Calculated properties

Crystal; Symmetry; System; Method; Result
monoclinic Na2PuSbTe4; P2/m; -; r2SCAN+rVV10; distance to the next valence band of its spin 0.22 eV
CsNiI3; P63/mmc; (10-10) surface, ending in Cs over I; r2SCAN+U+rVV10; outer atoms move out from slab middle (Cs) -0.29 Å